Computed values

r²SCAN predicts that a W<sub>3</sub>Be gate on amorphous HfO<sub>2</sub> (remark: a learned potential made the glass) has a work function of the separated electrode of 4.264 eV and a W<sub>sep</sub> (unrelaxed) of 3.021 J/m².
r²SCAN predicts that a BaRu gate on amorphous Al<sub>2</sub>O<sub>3</sub> (remark: a learned potential made the glass) has a work function of the separated electrode of 2.244 eV and a W<sub>sep</sub> (unrelaxed) of 1.715 J/m².
r²SCAN predicts that a largely disordered BaIr gate on amorphous Al<sub>2</sub>O<sub>3</sub>, with 4.5 interfacial O atoms per nm² (remark: a learned potential made the glass) has a work function of the separated electrode of 2.573 eV.
r²SCAN predicts that a largely disordered La<sub>3</sub>Os gate on amorphous HfSiO<sub>4</sub> (remark: a learned potential made the glass) has a work function of the separated electrode of 2.640 eV and a W<sub>sep</sub> (unrelaxed) of 3.121 J/m².